First-principles data

At the r2SCAN+rVV10 level, C22H28I2N4Ni (P-1, no. 2) shows an effective mass of electrons of 47.00 m_e. According to r2SCAN meta-GGA, Ca3Ga2N4 (calcium gallium nitride) (C2/m, no. 12) has a B/G of 1.63, a longitudinal wave velocity of 7.00 km/s, a transverse sound velocity of 4.07 km/s, a mean sound velocity v_m of 4.51 km/s, a Debye temperature (Θ_D) of 552 K and a minimum phonon thermal conductivity of 1.4 W/m-K.